With r2SCAN, we obtain for CeNiGe₂ (space group Cmcm, no. 63) an electrons per atom (filled shells, Ge 4s) of 1.4, a band centre from the Fermi level (filled shells, Ge 4s) of -8.94 eV, an electrons per atom (filled shells, Ge 4p) of 2.8 and a band centre from the Fermi level (filled shells, Ge 4p) of -3.19 eV.
Calculations on La₄GaBiN (space group Cmcm, no. 63) with r²SCAN+rVV10 yield an electrons per atom (filled shells, La 5d) of 1.9, a band centre from the Fermi level (filled shells, La 5d) of -2.19 eV, an electrons per atom (filled shells, La 4f) of 0.2, a band centre from the Fermi level (filled shells, La 4f) of -2.09 eV, an electrons per atom (filled shells, Ga 4s) of 1.2 and a band centre from the Fermi level (filled shells, Ga 4s) of -5.79 eV.
With r2SCAN, we obtain for CsH2PO4 (space group P21/c) an electrons per atom (filled shells, Cs 5p) of 6.0, a band centre from the valence band top (filled shells, Cs 5p) of -5.74 eV, an electrons per atom (filled shells, H 1s) of 0.4, a band centre from the valence band top (filled shells, H 1s) of -7.73 eV, an electrons per atom (filled shells, P 3p) of 1.1 and a band centre from the valence band top (filled shells, P 3p) of -5.02 eV.
Calculations on NaLa(NH₂)₄ (space group Cc, no. 9) with r2SCAN yield an electrons per atom (filled shells, H 1s) of 0.4 and a band centre from the valence band top (filled shells, H 1s) of -5.68 eV.
Calculations on Sr₂NdCu₂NbO₈ (space group I4/mcm, no. 140) with r²SCAN+U yield an electrons per atom (filled shells, O 2p) of 5.1 and a band centre from the valence band top (filled shells, O 2p) of -2.73 eV.
Calculations on Fe₃Rh₂Pt (space group P4/mmm, no. 123) with r2SCAN yield an electrons per atom (filled shells, Fe 3d) of 6.4, a band centre from the Fermi level (filled shells, Fe 3d) of -3.81 eV, an electrons per atom (filled shells, Rh 4d) of 8.4, a band centre from the Fermi level (filled shells, Rh 4d) of -3.02 eV, an electrons per atom (filled shells, Pt 5d) of 9.1 and a band centre from the Fermi level (filled shells, Pt 5d) of -4.01 eV.
Calculations on Ca2MgAg4Al3 (space group P-4m2) with r2SCAN yield an electrons per atom (filled shells, Ag 4d) of 9.8, a band centre from the Fermi level (filled shells, Ag 4d) of -5.52 eV, an electrons per atom (filled shells, Al 3p) of 2.9 and a band centre from the Fermi level (filled shells, Al 3p) of -2.34 eV.
With r2SCAN, we obtain for RbLaMo2O8 (space group P4/nnc) an electrons per atom (filled shells, Mo 4d) of 3.4, a band centre from the valence band top (filled shells, Mo 4d) of -3.53 eV, an electrons per atom (filled shells, O 2p) of 4.7 and a band centre from the valence band top (filled shells, O 2p) of -1.81 eV.
Calculations on Na5Hf2F13 (space group C2/m) with r2SCAN yield an electrons per atom (filled shells, Hf 5d) of 1.4, a band centre from the valence band top (filled shells, Hf 5d) of -2.64 eV, an electrons per atom (filled shells, F 2p) of 5.6 and a band centre from the valence band top (filled shells, F 2p) of -1.44 eV.
With r²SCAN+rVV10, we obtain for C₁₁H₈N₂ (space group P1̄, no. 2) an electrons per atom (filled shells, C 2p) of 2.8, a band centre from the valence band top (filled shells, C 2p) of -4.46 eV, an electrons per atom (filled shells, H 1s) of 0.7, a band centre from the valence band top (filled shells, H 1s) of -5.05 eV, an electrons per atom (filled shells, N 2p) of 3.5 and a band centre from the valence band top (filled shells, N 2p) of -3.14 eV.
Calculations on CaLaNi₂Ge₄ (space group Amm2, no. 38) with r2SCAN yield an electrons per atom (filled shells, Ge 4s) of 1.4, a band centre from the Fermi level (filled shells, Ge 4s) of -8.79 eV, an electrons per atom (filled shells, Ge 4p) of 3.0 and a band centre from the Fermi level (filled shells, Ge 4p) of -3.09 eV.
Calculations on Sc₄Pt₃Ga (space group R3̄m, no. 166) with r2SCAN yield an electrons per atom (filled shells, Ga 4p) of 2.7 and a band centre from the Fermi level (filled shells, Ga 4p) of -2.65 eV.
Calculations on ZrNiGa₂ (space group I4mm, no. 107) with r2SCAN yield an electrons per atom (filled shells, Zr 4d) of 3.1, a band centre from the Fermi level (filled shells, Zr 4d) of -2.72 eV, an electrons per atom (filled shells, Ni 3d) of 8.8, a band centre from the Fermi level (filled shells, Ni 3d) of -2.50 eV, an electrons per atom (filled shells, Ga 4s) of 1.1 and a band centre from the Fermi level (filled shells, Ga 4s) of -7.32 eV.
With r²SCAN+rVV10, we obtain for Sr2Eu2Bi2O (space group I4/mmm) an electrons per atom (filled shells, Bi 6p) of 4.4, a band centre from the Fermi level (filled shells, Bi 6p) of -2.42 eV, an electrons per atom (filled shells, O 2p) of 4.9 and a band centre from the Fermi level (filled shells, O 2p) of -4.70 eV.
Calculations on LiCaSbCl6 (space group P-31c) with r²SCAN+rVV10 yield an electrons per atom (filled shells, Sb 5s) of 2.0, a band centre from the valence band top (filled shells, Sb 5s) of -7.10 eV, an electrons per atom (filled shells, Sb 5p) of 1.9, an electrons per atom (filled shells, Cl 3p) of 5.6 and a band centre from the valence band top (filled shells, Cl 3p) of -2.27 eV.
With r²SCAN+rVV10, we obtain for Cd₃TeS₂ (space group Fdd2, no. 43) an electrons per atom (filled shells, Cd 4d) of 10, a band centre from the valence band top (filled shells, Cd 4d) of -7.99 eV, an electrons per atom (filled shells, Te 5s) of 1.9, a band centre from the valence band top (filled shells, Te 5s) of -10.49 eV, an electrons per atom (filled shells, Te 5p) of 5.1 and a band centre from the valence band top (filled shells, Te 5p) of -1.62 eV.
Calculations on Ba₃Ca₂Au₃ (space group Cmcm, no. 63) with r2SCAN yield an electrons per atom (filled shells, Ba 5p) of 6.0, a band centre from the Fermi level (filled shells, Ba 5p) of -14.47 eV, an electrons per atom (filled shells, Au 5d) of 9.9 and a band centre from the Fermi level (filled shells, Au 5d) of -4.74 eV.
With r2SCAN, we obtain for SrNiN (space group Pnma) an electrons per atom (filled shells, Ni 3d) of 8.7, a band centre from the Fermi level (filled shells, Ni 3d) of -2.15 eV, an electrons per atom (filled shells, N 2p) of 4.5 and a band centre from the Fermi level (filled shells, N 2p) of -3.83 eV.
Calculations on ScRuGa₃ (space group Pm3̄m, no. 221) with r2SCAN yield an electrons per atom (filled shells, Sc 3d) of 2.0, a band centre from the Fermi level (filled shells, Sc 3d) of -2.33 eV, an electrons per atom (filled shells, Ru 4d) of 7.5, a band centre from the Fermi level (filled shells, Ru 4d) of -2.35 eV, an electrons per atom (filled shells, Ga 4s) of 1.1 and a band centre from the Fermi level (filled shells, Ga 4s) of -6.91 eV.
With r2SCAN, we obtain for Sr₂Rh₃CuZn₄ (space group P4̄m2, no. 115) an electrons per atom (filled shells, Rh 4d) of 9.0, a band centre from the Fermi level (filled shells, Rh 4d) of -1.80 eV, an electrons per atom (filled shells, Cu 3d) of 9.8, a band centre from the Fermi level (filled shells, Cu 3d) of -2.96 eV, an electrons per atom (filled shells, Zn 3d) of 10 and a band centre from the Fermi level (filled shells, Zn 3d) of -7.03 eV.
With r2SCAN, we obtain for Fr₂RbCmF₆ (space group Fm3̄m, no. 225) an electrons per atom (filled shells, Rb 4p) of 6.0, a band centre from the valence band top (filled shells, Rb 4p) of -9.01 eV, an electrons per atom (filled shells, Cm 6d) of 1.0, a band centre from the valence band top (filled shells, Cm 6d) of -3.94 eV, an electrons per atom (filled shells, Cm 5f) of 7.1 and a band centre from the valence band top (filled shells, Cm 5f) of -0.41 eV.
With r²SCAN+rVV10, we obtain for Y3BiAs (space group Pnma) an electrons per atom (filled shells, As 4s) of 1.5, a band centre from the Fermi level (filled shells, As 4s) of -11.23 eV, an electrons per atom (filled shells, As 4p) of 3.8 and a band centre from the Fermi level (filled shells, As 4p) of -3.26 eV.
Calculations on MgTiO(BO3) (space group P21/c) with r²SCAN+U yield an electrons per atom (filled shells, Ti 3d) of 2.1, a band centre from the valence band top (filled shells, Ti 3d) of -3.10 eV, an electrons per atom (filled shells, B 2p) of 1.0, a band centre from the valence band top (filled shells, B 2p) of -6.82 eV, an electrons per atom (filled shells, O 2p) of 5.1 and a band centre from the valence band top (filled shells, O 2p) of -5.06 eV.
With r2SCAN, we obtain for Ni₃PdGa₃Al (space group R3, no. 146) an electrons per atom (filled shells, Ga 4p) of 2.3, a band centre from the Fermi level (filled shells, Ga 4p) of -4.13 eV, an electrons per atom (filled shells, Al 3p) of 2.2 and a band centre from the Fermi level (filled shells, Al 3p) of -4.10 eV.